- Bi2Te2S (space group P21/m): r²SCAN+rVV10 elastic constant (C44) 15.1 GPa, elastic constant (C55) 10.4 GPa, elastic constant (C66) 12.2 GPa, elastic constant (C15) -3.0 GPa, elastic constant (C25) -2.1 GPa, elastic constant (C35) 1.1 GPa
- Cr2 Ir1 (space group Fd-3m, No. 227): DFT-r2SCAN volume 12.2 Å³ per atom
- Ga4Te2SeS (space group Pm), +2% uniaxial strain along [010], other dimensions held: vdW-DF-cx calculated smallest direct gap 0.350 eV
- Ca5MgZn8O2N8 (space group R-3m), gap: own, wavelength: 193, period: 100, width: 30, height: 150: r²SCAN, with independent particles film's refractive index n at 193 nm 2.12, film's extinction coefficient k at 193 nm 1.08
- Ga5 Ir1 Zr1 (space group P4/mmm, No. 123): TPSS density of states within about 0.2 eV of the Fermi level 0.382 states/eV per atom
- Ga4Se3S (space group Cm), sheet, 2 layers: r²SCAN+D3(BJ) (remark: doubtful) hole mass (harmonic mean over directions) 3.600 m_e
- Zn2GaAsO6 (space group C2/c): DFT-r2SCAN (remark: without LO-TO splitting) highest zone-center phonon frequency 749 cm⁻¹
- Bi1 Br3 Sr3 (space group Pm-3m, No. 221): DFT-r2SCAN volume 38.8 Å³ per atom
- MgCdTe2 (space group R3m), Ag substituting for Mg (site 1 of 2), 1 in 8: MACE-MPA-0+D3(BJ) (machine-learned potential) substitution energy 1.60 eV
- copper indium sulfide (110)/copper aluminum diselenide (110) heterostructure, coincidence cell 2: r²SCAN+rVV10 (remark: this method missed its lab check) conduction offset (film less substrate) -1.20 eV
- Co1 Cu1 Ti2 (space group Fm-3m, No. 225): DFT-r2SCAN net magnetic moment 0.01 μB per atom
- Ba1 Np1 O6 Ta1 (space group P-31c, No. 163): DFT-r2SCAN mean electron effective mass 5.80 electron masses
- LaMn2Sn2 (space group I4/mmm): MACE-MPA-0 (machine-learned potential) (remark: not the ground state; without LO-TO splitting) highest zone-center phonon frequency 184 cm⁻¹
- P3 Tl1 Zn4 (space group R-3m, No. 166): DFT-HSE06 calculated band gap 0.00 eV
- dittmarite-type NH4MnPO4·H2O: r²SCAN+U+rVV10 hole mass (along a) 2.9 m_e, hole mass (along c) 31 m_e
- Ge1 Sb1 Se1 (space group Pnna, No. 52), 600 K: r²SCAN+rVV10 median speed (heat carriers along the worst direction) 0.97 km/s, median lifetime (heat carriers along the worst direction) 41 ps